Crystal; Symmetry; Theory; Result; expt.
GaS; R-3m; r2SCAN+rVV10; "vibrational entropy at 50 K 5.6 J/(mol K); vibrational entropy at 100 K 17.6 J/(mol K); vibrational entropy at 200 K 40.0 J/(mol K); vibrational entropy at 298 K 57.0 J/(mol K); vibrational entropy at 600 K 89.8 J/(mol K); vibrational entropy at 1000 K 114.8 J/(mol K)"; GaS (P63/mmc): standard entropy = 57.7 J/(mol K) (298.15 K)
hexagonal HfMn6Si6; P6/mmm; r2SCAN; "formation energy relative to the convex hull 3 meV/atom; cohesive energy of the solid 4.56 eV per atom; total DOS at the Fermi energy 0.21 per eV per atom; unenhanced Sommerfeld coefficient γ 6.6 mJ/(mol K²); D_calc 6.71 g/cc; formation energy with SOC -0.430 eV per atom"; -